Q: What does r²SCAN give for Zr0.73Si0.27 amorphous alloy (remark: a learned potential made the glass)?
A: The density of states at the Fermi level is 0.85 per eV per atom and the bare Sommerfeld coefficient is 2.4 ×10⁻⁴ k_B/K per atom.

Task: estimate the r²SCAN+U result for Sr3TiTaO7 in Imm2.
Answer: density of states at the Fermi level 0.11 per eV per atom, γ_bare 3.0 mJ/(mol K²), theoretical density 6.13 g cm⁻³ and E_form (SOC) -3.323 eV/atom